At the DFT (r2SCAN) level, CsLiWO$_{4}$ (space group C222$_{1}$) shows a unit cell volume of 586.3 Å³ and a number of atoms in the cell of 28.

According to r2SCAN+rVV10, CsBaBr$_{3}$ (space group R3c) has a unit cell volume (hexagonal axes) of 1363 Å³, a number of formula units Z of 6 and a volume per atom of 45.43 Å³.

According to DFT-PBEsol, ordered AlP$_{0.75}$As$_{0.25}$ (space group R$\bar{3}$m) has a unit cell volume (hexagonal axes) of 395.5 Å³ and a number of atoms in the cell of 24.

According to SevenNet-l3i5 (machine-learned potential), β-InGaO$_{3}$ has a unit cell volume (20 atoms) of 257.2 Å³ and a volume per atom of 12.86 Å³.

At the DFT-PBEsol level, PtCo$_{2}$RuAl$_{4}$ (space group I4/mmm) shows a unit cell volume of 400.1 Å³, a number of formula units Z of 4 and a volume per atom of 12.50 Å³.

At the SCAN level, Sr2SnZrO6 (space group Fm-3m) shows a unit cell volume (40 atoms) of 551.5 Å³.

According to DFT-PBE, Zr4ZnGeC2 (space group P-6m2) has a unit cell volume of 134.7 Å³ and a number of atoms in the cell of 8.

At the DFT-PBEsol level, NaTe (space group C2/m) shows a unit cell volume (8 atoms) of 238.6 Å³ and a volume per atom of 29.82 Å³.

According to rMS-RPBEl, MgSb$_{2}$ (space group I4$_{1}$22) has a unit cell volume of 378.0 Å³, a number of atoms in the cell of 12 and a volume per atom of 31.50 Å³.

At the optB88-vdW level, VRh (space group P2/m) shows a unit cell volume (6 atoms) of 81.76 Å³.

At the DFT (r2SCAN) level, Sr$_{4}$SiGeO$_{8}$ (space group F222) shows a unit cell volume of 872.2 Å³, a number of formula units Z of 4 and a volume per atom of 15.58 Å³.

According to rMS-RPBEl, InNbO$_{4}$ (space group Pnc2) has a unit cell volume (Z = 2) of 150.4 Å³.

According to DFT (r2SCAN), Ca$_{2}$Pd$_{4}$ZnSn$_{3}$ (space group P$\bar{4}$m2) has a unit cell volume (Z = 1) of 214.9 Å³.

At the PET-OMAD-S (machine-learned potential) level, Zr2VB4 (space group Immm) shows a unit cell volume (14 atoms) of 151.0 Å³ and a volume per atom of 10.79 Å³.

According to DFT-PBEsol, Ir3Se2Te4 (space group C2/m) has a unit cell volume (Z = 2) of 396.1 Å³ and a volume per atom of 22.01 Å³.

According to SCAN, rock salt ZrN has a unit cell volume (Z = 4) of 95.69 Å³.

At the PET-MAD-S 1.6 (machine-learned potential) level, CdZnSn$_{2}$As$_{4}$ (space group I$\bar{4}$) shows a unit cell volume of 428.8 Å³ and a number of formula units Z of 2.

At the DFT (LDA) level, W$_{3}$MoO$_{12}$ (space group P4/mmm) shows a unit cell volume of 217.0 Å³ and a number of formula units Z of 1.

According to PET-MAD-S 1.6 (machine-learned potential), Sn$_{5}$Ge$_{3}$ (space group P$\bar{4}$3m) has a unit cell volume of 245.4 Å³ and a number of formula units Z of 1.

According to DFT (r2SCAN), Na$_{2}$MnCrSe$_{4}$ (space group P2/m) has a unit cell volume (8 atoms) of 168.5 Å³.

At the DFT (r2SCAN) level, RuIr$_{2}$Si$_{6}$ (space group P$\bar{3}$m1) shows a unit cell volume of 136.5 Å³, a number of atoms in the cell of 9 and a volume per atom of 15.16 Å³.

According to rigid-ion Morse (force field), ordered Ba$_{0.5}$Sr$_{0.5}$Zr$_{0.5}$Ti$_{0.5}$O$_{3}$ (space group I$\bar{4}$) (remark: doubtful) has a unit cell volume of 268.7 Å³ and a number of atoms in the cell of 20.

At the DFT (r2SCAN) level, Ta$_{2}$CrRu (space group P4/mmm) shows a unit cell volume of 60.48 Å³ and a number of formula units Z of 1.

According to DFT-PBEsol, Ti$_{2}$NbPt (space group Ama2) has a unit cell volume of 254.6 Å³ and a number of formula units Z of 4.

According to r2SCAN+rVV10, ordered Hg$_{0.75}$Cd$_{0.25}$Se (space group Pmn2$_{1}$) has a unit cell volume of 461.9 Å³ and a number of atoms in the cell of 16.

At the DFT (r2SCAN) level, Zr$_{2}$RuAl$_{3}$ (space group R$\bar{3}$m) shows a unit cell volume (hexagonal axes) of 307.4 Å³, a number of atoms in the cell of 18 and a volume per atom of 17.08 Å³.

According to DFT-PBEsol, V$_{2}$WSi$_{2}$ (space group P4/mbm) has a unit cell volume of 132.2 Å³ and a number of atoms in the cell of 10.

At the r2SCAN+rVV10 level, MgZnBeTe$_{3}$ (space group Cc) shows a unit cell volume of 663.6 Å³ and a number of formula units Z of 4.

At the MACE-MPA-0 (machine-learned potential) level, alpha-SnS (space group Pnma) shows a unit cell volume (8 atoms) of 209.1 Å³ and a volume per atom of 26.14 Å³.

According to DFT-PBEsol, Cu$_{6}$GaGe (space group P$\bar{6}$m2) has a unit cell volume (Z = 1) of 96.97 Å³ and a volume per atom of 12.12 Å³.

At the r2SCAN+D3(BJ) level, In$_{2}$Sb$_{4}$Se$_{4}$Te$_{5}$ (space group Cm) shows a unit cell volume (Z = 2) of 898.4 Å³.

According to rMS-RPBEl, Er3InN (space group Pm-3m) has a unit cell volume of 111.4 Å³ and a number of atoms in the cell of 5.